r2SCAN meta-GGA run on B1 aluminum nitride finished: density ρ = 4.14 g/cm^3, energy relative to competing phases = 169 meV/atom, E_coh = 5.65 eV/atom; vs experimental value: AlN (P63mc): cohesive energy = 267 kcal/mol; AlN (point group 6mm, P63mc): density = 3.26 g/cm³
r2SCAN+rVV10 run on glassy ZnMgHfSnOx (Zn:Mg:Hf:Sn = 54:22:16:8) (remark: a learned potential made the glass) finished: density ρ = 6.096 g/cm^3, E = 117.069 GPa, average cation CN = 4.775, average bond distance = 2.025 Å, formation energy per atom = -2.298 eV/atom
r2SCAN meta-GGA run on Al3GaMg4Na4H24 (P-31c) finished: density ρ = 1.54 g/cm^3, energy relative to competing phases = 30 meV/atom, E_coh = 2.43 eV/atom
r2SCAN meta-GGA run on W2TaHf2N5 (P3m1) finished: density ρ = 14.82 g/cm^3, average distance from each atom to its closest neighbor = 2.199 Å, a-axis length = 2.961 Å, c = 14.39 Å, avg. NN distance at the Hf site (6 neighbors) = 2.291 Å
r2SCAN meta-GGA run on YAl2N3 (Cmc21) finished: density ρ = 4.12 g/cm^3, energy relative to competing phases = 99 meV/atom, E_coh = 5.92 eV/atom
r2SCAN meta-GGA run on Sr12Si3GeO4 (Pm) finished: density ρ = 4.093 g/cm^3, average distance from each atom to its closest neighbor = 2.689 Å, a-axis length = 7.133 Å, unit-cell edge length b = 10.11 Å, c = 7.156 Å, interaxial angle β in the conventional cell = 90.00 degrees
r2SCAN meta-GGA run on ZnRhNiGe (I-4m2) (remark: elastically unstable) finished: density ρ = 9.74 g/cm^3
r2SCAN+U run on Sr2FePtO6 (P21/c) finished: density ρ = 7.10 g/cm^3
r2SCAN meta-GGA run on Ca3NbFe2S9 (P-3m1) finished: density ρ = 3.241 g/cm^3, average distance from each atom to its closest neighbor = 2.490 Å, a-axis length = 6.597 Å, c = 8.338 Å, avg. NN distance at the Ca site (12 neighbors) = 3.350 Å
r2SCAN meta-GGA run on Nb2Mn3Si (P63/mmc) finished: density ρ = 7.67 g/cm^3, energy relative to competing phases = 21 meV/atom, E_coh = 4.85 eV/atom, total density of states (TDOS) at E_F = 0.83 per eV per atom
r2SCAN meta-GGA run on Mn7Fe (Fm-3m) finished: density ρ = 6.79 g/cm^3
r2SCAN meta-GGA run on Zr36Ge17SbN18 (P-6m2) finished: density ρ = 7.08 g/cm^3, energy relative to competing phases = 142 meV/atom, E_coh = 6.26 eV/atom, total density of states (TDOS) at E_F = 0.38 per eV per atom
r2SCAN+rVV10 run on Se9S (P3121) finished: density ρ = 4.63 g/cm^3, energy relative to competing phases = 11 meV/atom, E_coh = 2.73 eV/atom
r2SCAN meta-GGA run on ZnNi15Fe4 (P4/mmm) finished: density ρ = 8.94 g/cm^3, energy relative to competing phases = 0 meV/atom, E_coh = 4.63 eV/atom, total density of states (TDOS) at E_F = 0.51 per eV per atom
r2SCAN meta-GGA run on Mo2RhIr (Pmmm) finished: density ρ = 13.83 g/cm^3, average distance from each atom to its closest neighbor = 2.730 Å, a-axis length = 2.740 Å, unit-cell edge length b = 3.895 Å, c = 5.480 Å, avg. NN distance at the Ir site (12 neighbors) = 2.742 Å
r2SCAN meta-GGA run on RhMn5As3 (Amm2) finished: density ρ = 7.17 g/cm^3, energy relative to competing phases = 19 meV/atom, E_coh = 3.78 eV/atom, total density of states (TDOS) at E_F = 0.17 per eV per atom